* Al$_{5}$In$_{2}$AsSb$_{4}$P$_{2}$ (space group Cm, #8): PET-MAD-S 1.6 (machine-learned potential) unit-cell volume 756.4 Å³, number of atoms in the cell 28
* ordered In$_{0.5}$Al$_{0.5}$As$_{0.75}$Sb$_{0.25}$ (space group Amm2, #38): DFT-r2SCAN volume of the conventional unit cell (16 atoms) 432.4 Å³
* Pb2HfRuO6 (space group Fm-3m): DFT-PBEsol unit-cell volume 518.8 Å³, number of atoms in the cell 40, volume per atom 12.97 Å³
* Cd3PbTe4 (space group Pm-3m): MACE-MPA-0 (machine-learned potential) unit cell volume 245.1 Å³, number of atoms in the cell 8
* TaWCo$_{3}$Ni$_{3}$ intermetallic (space group Amm2, #38): PET-OMat-S (machine-learned potential) unit cell volume (16 atoms) 190.1 Å³
* CsZnInTe$_{3}$ (cesium zinc indium telluride) (space group C2/c, #15): r2SCAN+rVV10 cell volume V 3614 Å³, number of atoms in the cell 96, volume per atom 37.65 Å³
* TiS (titanium sulfide) (space group P$\bar{6}$m2, #187): DFT-PBEsol unit cell volume (2 atoms) 28.64 Å³
* InTh2N2 (space group I4/mmm): DFT-PBE unit cell volume (Z = 2) 232.4 Å³
* WIr$_{3}$O$_{8}$ (tungsten iridium oxide) (space group P2/m, #10): DFT-PBEsol volume of the conventional unit cell (Z = 1) 129.8 Å³, volume per atom 10.82 Å³
* Cd$_{2}$MgBeTe$_{2}$Se$_{2}$ (space group Cmm2, #35): r2SCAN-L cell volume (16 atoms) 448.0 Å³
* SnCd$_{2}$GeO$_{6}$ (space group R3, #146): DFT-PBEsol unit cell volume (hexagonal axes) 342.2 Å³, number of formula units Z 3, volume per atom 11.41 Å³
* BaAg2F12 (space group P-4m2): vdW-DF-cx conventional cell volume (15 atoms) 234.8 Å³, volume per atom 15.65 Å³
* VAu4 (space group I4/m): DFT (LDA) conventional cell volume 160.5 Å³, number of atoms in the cell 10
* LiTh2B3N6 (space group C2/c): DFT-PBEsol cell volume V 561.1 Å³, number of formula units Z 4
* Hg$_{6}$GeSe (space group P3m1, #156): r2SCAN+rVV10 cell volume V (Z = 1) 211.8 Å³, volume per atom 26.47 Å³
* HfZnCuAl intermetallic (space group F$\bar{4}$3m, #216): DFT (LDA) volume of the conventional unit cell 234.2 Å³, number of atoms in the cell 16
* Ca2AcHF6 (space group Imm2): DFT-r2SCAN unit-cell volume (Z = 2) 267.0 Å³, volume per atom 13.35 Å³
* Fe2VSe4 (space group C2/m): DFT-r2SCAN volume of the conventional unit cell 287.6 Å³, number of atoms in the cell 14
* Ca$_{4}$Po$_{3}$Te (space group Pm$\bar{3}$m, #221): revTPSS unit cell volume 273.6 Å³, number of atoms in the cell 8
* CsMg$_{3}$CdBi$_{3}$ intermetallic (space group Pmm2, #25): r2SCAN+D3(BJ) unit cell volume (Z = 1) 264.7 Å³
* CaAsH (space group R3m, #160): SCAN+rVV10 cell volume (hexagonal axes, Z = 3) 170.3 Å³
* CsCu$_{2}$I$_{3}$ (cesium copper iodide) (space group Cmcm, #63): optB86b-vdW cell volume V 816.0 Å³, number of formula units Z 4, volume per atom 34.00 Å³
* Ba$_{2}$CaTe$_{3}$ (barium calcium telluride) (space group P$\bar{3}$m1, #164): DFT-r2SCAN unit-cell volume (6 atoms) 239.9 Å³, volume per atom 39.99 Å³
* Sr8MgIn2 (space group Immm): PET-OMat-S (machine-learned potential) cell volume 930.3 Å³, number of atoms in the cell 22, volume per atom 42.29 Å³
* NbSe2 (space group Cm): GFN1-xTB (tight binding) unit cell volume (6 atoms) 105.7 Å³, volume per atom 17.62 Å³
* VCa$_{2}$SeO$_{6}$ (space group I4/m, #87): PBE+U unit cell volume 237.8 Å³, number of formula units Z 2, volume per atom 11.89 Å³
* MgCN2 (space group I-42d): PET-OMat-S (machine-learned potential) conventional cell volume 457.3 Å³, number of atoms in the cell 32, volume per atom 14.29 Å³
* ordered Al$_{0.25}$In$_{0.25}$Ga$_{0.5}$P$_{0.25}$Sb$_{0.75}$ (space group P1, #1): PET-MAD-S 1.6 (machine-learned potential) unit cell volume 225.4 Å³, number of atoms in the cell 8, volume per atom 28.17 Å³
* NaLiAgP (sodium lithium silver phosphide) (space group F$\bar{4}$3m, #216): DFT-PBEsol unit cell volume 254.9 Å³, number of atoms in the cell 16
* Al$_{3}$Ga$_{3}$PAs$_{5}$ (space group P3m1, #156): GFN1-xTB (tight binding) volume of the conventional unit cell 271.0 Å³, number of atoms in the cell 12
* CoCu$_{7}$ intermetallic (space group Fm$\bar{3}$m, #225): DFT-PBEsol (remark: not the ground state) cell volume (Z = 4) 357.7 Å³, volume per atom 11.18 Å³
* LaZn2GaAl (space group Imm2): DFT-r2SCAN unit-cell volume 196.3 Å³, number of formula units Z 2, volume per atom 19.63 Å³